Q: What does PET-OMAD-S (machine-learned potential) give for HfSeH2 [R3m]?
A: The lowest optical phonon at the zone centre (negative if imaginary) is 183.2 cm⁻¹.

Task: estimate the PBEsol result for SrCaAl2Si2O8F2 [C2] (-0.75% (010) biaxial strain).
Answer: lowest optical phonon at the zone centre (negative if imaginary) 66.80 cm⁻¹, mean electronic relative permittivity 2.984 and long-wavelength refractive index (mean over directions) 1.727

Q: What does PBEsol give for Sr2IrH5 [I4mm] (uniaxial strain ∥ [001]: +3.6%, transverse dimensions constant)?
A: The lowest optical phonon at the zone centre (negative if imaginary) is 107.1 cm⁻¹.

Q: What does Stillinger-Weber (force field) give for Zn8S3SeTe4 [P3m1]?
A: The lowest optical phonon at the zone centre (negative if imaginary) is 27.95 cm⁻¹.

Task: estimate the r2SCAN result for AlZn3 [R-3m] (remark: doubtful: the cells may differ in a second way, such as a distortion that only some of them made, so their differences needn't come from the stated change).
Answer: lowest optical phonon at the zone centre (negative if imaginary) 110.4 cm⁻¹

Q: What does HSE06 give for Pb5Se4Te [C2/m]?
A: The lowest optical phonon at the zone centre (negative if imaginary) is 16.72 cm⁻¹.

Task: estimate the SevenNet-l3i5 (machine-learned potential) result for Ag2CdPbS2Se2 [Fmm2].
Answer: lowest optical phonon at the zone centre (negative if imaginary) 33.24 cm⁻¹

Q: What does r2SCAN give for copper aluminum ditelluride (CuAlTe2) [I-42d] (-2.4% (001) biaxial strain)?
A: The lowest optical phonon at the zone centre (negative if imaginary) is 60.24 cm⁻¹.

Task: estimate the r2SCAN result for AuAg3 [I4/mmm] (-3% biaxial strain in (001), no Poisson relaxation).
Answer: lowest optical phonon at the zone centre (negative if imaginary) 104.0 cm⁻¹

Q: What does rev-vdW-DF2 give for In2Al2AsSb3 [P-4m2]?
A: The lowest optical phonon at the zone centre (negative if imaginary) is 43.60 cm⁻¹.

Q: What does PBEsol give for Rh2Al3 [P-3m1]?
A: The lowest optical phonon at the zone centre (negative if imaginary) is 167.9 cm⁻¹.

Task: estimate the GAM result for Ga2SbTe4 [I4/m].
Answer: lowest optical phonon at the zone centre (negative if imaginary) -80.58 cm⁻¹

Q: What does LDA give for CsKRbIrH6 [F-43m]?
A: The lowest optical phonon at the zone centre (negative if imaginary) is 82.76 cm⁻¹, the mean electronic relative permittivity is 3.798, the long-wavelength refractive index (mean over directions) is 1.949 and the birefringence (extraordinary less ordinary index) is 0.000.

Q: What does HSE06 give for fluorite-type AuIn2 (+0.8% uniaxial deformation along [111])?
A: The lowest optical phonon at the zone centre (negative if imaginary) is 112.0 cm⁻¹.

Task: estimate the rVV10 result for Pt4S2Se5Te [P3m1].
Answer: lowest optical phonon at the zone centre (negative if imaginary) 22.16 cm⁻¹

Q: What does PBEsol give for GaAlB2N4 [Amm2] (-1.6% (001) biaxial strain)?
A: The lowest optical phonon at the zone centre (negative if imaginary) is 193.1 cm⁻¹, the mean lattice thermal conductivity at 300 K is 99.87 W/(m K) and the mean lattice thermal conductivity at 300 K with a single isotope of each element is 107.8 W/(m K).

Q: What does SevenNet-l3i5 (machine-learned potential) give for PtCd7 [Fm-3m]?
A: The lowest optical phonon at the zone centre (negative if imaginary) is 24.60 cm⁻¹.

Task: estimate the r2SCAN result for Ge7Si [Cm] (applied [100]–[010] shear of +6.75%).
Answer: lowest optical phonon at the zone centre (negative if imaginary) 65.49 cm⁻¹

Task: estimate the PET-MAD-S 1.6 (machine-learned potential) result for VRh3 [Pm-3m].
Answer: lowest optical phonon at the zone centre (negative if imaginary) 148.3 cm⁻¹

Q: What does r2SCAN give for Ba4Hf3O10 [I4/mmm] (+0.75% shear strain between [100] and [001])?
A: The lowest optical phonon at the zone centre (negative if imaginary) is 51.90 cm⁻¹.

Q: What does r²SCAN+D3(BJ)-ATM give for Ca4Ta2O9 [P6_3/m]?
A: The lowest optical phonon at the zone centre (negative if imaginary) is -77.03 cm⁻¹, the mean electronic relative permittivity is 3.522, the long-wavelength refractive index (mean over directions) is 1.877 and the birefringence (extraordinary less ordinary index) is -0.118.

Q: What does PET-MAD-S 1.6+D3(BJ) (machine-learned potential) give for BSi2As [I-42d]?
A: The lowest optical phonon at the zone centre (negative if imaginary) is 155.5 cm⁻¹.

Task: estimate the rVV10 result for Hf2TiS4Se2 [P3m1] (in the Hf2SnS4Se2 lattice) (remark: doubtful: the k-mesh, or the interpolation on it, may be too coarse).
Answer: lowest optical phonon at the zone centre (negative if imaginary) -80.27 cm⁻¹

As measured, unstrained RbB2NbO6 (phase not stated) has a refractive index of 1.777 (at 589 nm, middle principal value).
Task: estimate the PBEsol result for RbB2NbO6 [R-3] (in the KB2NbO6 lattice).
Answer: lowest optical phonon at the zone centre (negative if imaginary) 94.65 cm⁻¹, mean electronic relative permittivity 3.752, long-wavelength refractive index (mean over directions) 1.937 and birefringence (extraordinary less ordinary index) -0.342